DFT results

optB88-vdW predicts that B2 TmZn has a formation energy of -0.4 eV/atom.
DFT (r2SCAN) gives NASICON-type RbSn2(PO4)3 a formation energy of -2.3 eV/atom.
r2SCAN+U predicts that K4Mn2O7 (C2/m) has a formation energy of -1.8 eV/atom.
DFT (r2SCAN) predicts that Mn3Ga (P4mm) has a formation energy of -0.1 eV/atom.
hybrid DFT (HSE06) gives ZnCuSnSiAs4 (I-4) a formation energy of -0.1 eV/atom.
rVV10 predicts that Be2Si2PAs3 (C2) (remark: doubtful: it includes the strain energy of another functional's geometry) has a formation energy of -0.2 eV/atom.
DFT (r2SCAN) gives MoCo3Pt4 (I4/mmm) a formation energy of -0.2 eV/atom.
hybrid DFT (HSE06) gives V5Pd (C2/m) a formation energy of -0.2 eV/atom.
DFT (r2SCAN) gives Ca2Au7Sn (P-4m2) a formation energy of -0.5 eV/atom.
r2SCAN+rVV10 gives TiP3N6 (P1) a formation energy of -0.8 eV/atom.
DFT (LDA) predicts that NaPbSb (P6_3mc) (remark: doubtful: it relaxed to a cell whose proportions differ from the given one's by over 8%) has a formation energy of -0.2 eV/atom.
DFT (r2SCAN) predicts that NiZr6N3 (P2_1/m) has a formation energy of -1.2 eV/atom.
PBEsol+SOC predicts that OsN2 (Pnnm) (remark: doubtful: it includes the strain energy of another functional's geometry) has a formation energy of 0.3 eV/atom.
r2SCAN+SOC gives MgSn (Pm-3m) a formation energy of 0.0 eV/atom.
DFT (r2SCAN) gives Sr2ZnHfS5 (Cmc2_1) a formation energy of -1.9 eV/atom.
DFT (PBEsol) gives Pb3SnS4 (Pmm2) a formation energy of -0.5 eV/atom.